Formula  Space group  Theory  Remark  Result
Hf-Al-Zr-O-N glass (cation ratio Hf:Al:Zr = 71:19:10, N/(N+O) = 0.22)  -  r2SCAN+rVV10  a learned potential made the glass  material density 8.464 g/cm³; elastic modulus (E) 156.757 GPa; mean coordination of the cations 5.936; avg. bond length 2.090 Å; formation energy E$_f$ -3.155 eV/atom
Pd$_3$Ag$_2$As$_2$  C2/m, no. 12  DFT (r2SCAN)  -  electric field gradient V$_{zz}$ at Ag 2.61 ×10²¹ V/m²; η$_Q$(Ag) 0.59; electric field gradient V$_{zz}$ at As 6.35 ×10²¹ V/m²; η$_Q$(As) 0.56; magnitude of the As quadrupole coupling constant 47.8 MHz; highest NQR transition frequency for As 25.1 MHz